Computed values

Within r2SCAN+U, KMnCl3 (potassium manganese chloride) in Pnma is found to have a Curie Weiss temperature of 10 K. Experimentally, KMnCl3 (phase not stated) has a Curie-Weiss temperature of -74 K (fit between 18 and 300 C, magnetic susceptibility). BaVMo2O8 in P-3m1 was studied in r2SCAN+U, where its Curie Weiss temperature equals 23 K. Within r²SCAN, Cu2NiO3 in Pmmn is found to have a Curie Weiss temperature of -126 K. La3MoO6 in R-3 was studied in r2SCAN+U, where its Curie Weiss temperature equals -4.3 K. Gd(CN2)Cl in P2_1/m was studied in r²SCAN, where its Curie Weiss temperature equals -4.5 K. Within r2SCAN+rVV10, Cs2LaGdS4 in P-3m1 is found to have a Curie Weiss temperature of -13 K. MnAs2S4 in C2/m was studied in r2SCAN+rVV10, where its Curie Weiss temperature equals -88 K. Within r²SCAN, TcO2 in P21/c (remark: The state that began with all its spins parallel has moments of quite other sizes, and lies 119 meV per spin above this order in r2SCAN, which is far less than in the model. So its spins don't follow the model, and none of these values can be relied on) is found to have a Curie Weiss temperature of -1320 K. Within r2SCAN+U+rVV10, MoSCl3 in C2/c is found to have a Curie Weiss temperature of -1160 K. Within r²SCAN, Gd2Ge2O7 in P1 is found to have a Curie Weiss temperature of -4.8 K. Within r2SCAN+rVV10, KNaTcBr6 in P-31c is found to have a Curie Weiss temperature of -20 K. Within r2SCAN+U, CsCr3O8 in Pnma is found to have a Curie Weiss temperature of -26 K. Within r²SCAN, Gd(SO4)(OH) in P2_1/c is found to have a Curie Weiss temperature of -2.0 K. Within r2SCAN+U+rVV10, NaCrCl4 in C2/c is found to have a Curie Weiss temperature of 45 K.